Computed values

1. Sc₂Au₃Al₅ [No. 36]: r²SCAN phonon contribution to the resistivity at T = 300 K along the best-conducting axis 13.03 μΩ cm